Calculated properties

We ran DFT (LDA) on bcc Bi and found that its unit cell volume is 58.60 Å³ and its number of atoms in the cell is 2.

We ran PET-OMAD-S (machine-learned potential) on hexagonal Ti<sub>4</sub>CdAlC<sub>2</sub> (space group P-6m2, no. 187) and found that its unit cell volume (8 atoms) is 112.6 Å³.

When monoclinic Na<sub>2</sub>PbO<sub>3</sub> (space group C2/m, no. 12) is calculated with DFT (r2SCAN), the unit cell volume is 312.0 Å³ and the number of formula units Z is 4.

When AuSi (space group Pnma) is calculated with DFT (r2SCAN), the unit cell volume (Z = 4) is 150.5 Å³.